Computed values

orthorhombic HfPd$_{6}$Zn$_{5}$ [No. 65]
functional: r2SCAN
EFG V$_{zz}$ (Hf): -10.0 ×10²¹ V/m²
hafnium electric field gradient (EFG) asymmetry parameter: 0.64
magnitude of the Hf quadrupole coupling constant: 818 MHz
highest nuclear quadrupole resonance frequency of hafnium: 168 MHz

Ba2AcIrO6 [C2/m]
functional: r2SCAN
EFG V$_{zz}$ (Ba): -2.38 ×10²¹ V/m²
barium electric field gradient (EFG) asymmetry parameter: 0.24
magnitude of the Ba quadrupole coupling constant: 13.6 MHz
highest nuclear quadrupole resonance frequency of barium: 6.86 MHz
EFG V$_{zz}$ (Ac): -13.8 ×10²¹ V/m²
actinium electric field gradient (EFG) asymmetry parameter: 0.20

monoclinic KTlCoI$_{4}$ [No. 11]
functional: r²SCAN+U+rVV10
EFG V$_{zz}$ (K): 0.75 ×10²¹ V/m²
potassium electric field gradient (EFG) asymmetry parameter: 0.73
magnitude of the K quadrupole coupling constant: 1.09 MHz
highest nuclear quadrupole resonance frequency of potassium: 0.591 MHz
EFG V$_{zz}$ (Tl): -4.07 ×10²¹ V/m²
thallium electric field gradient (EFG) asymmetry parameter: 0.54

cubic SrMg$_{3}$Cu [No. 221]
functional: r2SCAN
EFG V$_{zz}$ (Sr): 0.00 ×10²¹ V/m²
EFG V$_{zz}$ (Cu): 0.00 ×10²¹ V/m²

tetragonal Tl$_{4}$HgF$_{4}$ [No. 87]
functional: r²SCAN+rVV10
EFG V$_{zz}$ (Tl): -16.9 ×10²¹ V/m²
thallium electric field gradient (EFG) asymmetry parameter: 0.56
EFG V$_{zz}$ (F): -2.48 ×10²¹ V/m²
fluorine electric field gradient (EFG) asymmetry parameter: 0.95

triclinic LiTlCuBr$_{4}$ [No. 2]
functional: r²SCAN+U+rVV10
EFG V$_{zz}$ (Cu): -10.5 ×10²¹ V/m²
copper electric field gradient (EFG) asymmetry parameter: 0.36
magnitude of the Cu quadrupole coupling constant: 55.7 MHz
highest nuclear quadrupole resonance frequency of copper: 28.4 MHz

tetragonal Rb$_{2}$BaSnO$_{4}$ [No. 82]
functional: r2SCAN
EFG V$_{zz}$ (Ba): 10.2 ×10²¹ V/m²
barium electric field gradient (EFG) asymmetry parameter: 0.00
magnitude of the Ba quadrupole coupling constant: 58.0 MHz
highest nuclear quadrupole resonance frequency of barium: 29.0 MHz
EFG V$_{zz}$ (Sn): 8.40 ×10²¹ V/m²
tin electric field gradient (EFG) asymmetry parameter: 0.00

triclinic C$_{14}$H$_{14}$B$_{2}$N$_{2}$NiO$_{8}$S$_{4}$ [No. 2]
functional: r²SCAN+rVV10
EFG V$_{zz}$ (N): 1.83 ×10²¹ V/m²
nitrogen electric field gradient (EFG) asymmetry parameter: 0.70
magnitude of the N quadrupole coupling constant: 0.903 MHz
highest nuclear quadrupole resonance frequency of nitrogen: 0.836 MHz
EFG V$_{zz}$ (Ni): -15.6 ×10²¹ V/m²
nickel electric field gradient (EFG) asymmetry parameter: 0.10